Computed values

r²SCAN run on CoNb4S8 (space group #194), (10-10) surface, outermost layer 2 Nb, subsurface 4 S finished: sphere-integrated magnetisation of the outermost cobalt atoms = 1.93 μB